Simulation summary

crystal; space group; theory; result
Zn2InSe4; I-4; phonons alone in r2SCAN, at 300 K; "mean free path of electrons at 300 K in r2SCAN, with any correction for spin-orbit coupling 4.5 nm; phonon-limited resistivity at 300 K in r2SCAN, with any correction for spin-orbit coupling 59.88 μΩ cm"
Ti₂Hf₂C₃; C2/m; the Boltzmann equation for a metal (on r2SCAN's electron-phonon coupling, with PBEsol's spin-orbit correction); "mean free path of electrons at 300 K in r2SCAN, with any correction for spin-orbit coupling 8.7 nm; phonon-limited resistivity at 300 K in r2SCAN, with any correction for spin-orbit coupling 20.83 μΩ cm; resistivity at 300 K of a square wire 8 nm wide in r2SCAN, with any correction for spin-orbit coupling 24.3 μΩ cm; Drude lifetime of the electrons at 300 K in r2SCAN, with any correction for spin-orbit coupling 18.4 fs; ratio of the highest to the lowest resistivity by direction in r2SCAN, with any correction for spin-orbit coupling 3.32; phonon-limited resistivity at 300 K along the best direction in r2SCAN, with any correction for spin-orbit coupling 13.70 μΩ cm"
γ2′-CdAu; -; the Boltzmann equation for a metal (on r2SCAN's electron-phonon coupling, with PBEsol's spin-orbit correction); "mean free path of electrons at 300 K in r2SCAN, with any correction for spin-orbit coupling 10.3 nm; phonon-limited resistivity at 300 K in r2SCAN, with any correction for spin-orbit coupling 9.78 μΩ cm; resistivity at 300 K of a square wire 8 nm wide in r2SCAN, with any correction for spin-orbit coupling 20.1 μΩ cm; Drude lifetime of the electrons at 300 K in r2SCAN, with any correction for spin-orbit coupling 6.7 fs; ratio of the highest to the lowest resistivity by direction 1.23; phonon-limited resistivity at 300 K along the best direction 8.58 μΩ cm"
Zr4InGe7; I-4m2; phonons alone in r2SCAN, at 300 K; "mean free path of electrons at 300 K in r2SCAN, with any correction for spin-orbit coupling 11.3 nm; phonon-limited resistivity at 300 K 33.45 μΩ cm"
Y4C2F; Imma; phonons alone in r2SCAN, at 300 K; "mean free path of electrons at 300 K in r2SCAN, with any correction for spin-orbit coupling 5.0 nm; phonon-limited resistivity at 300 K 50.20 μΩ cm"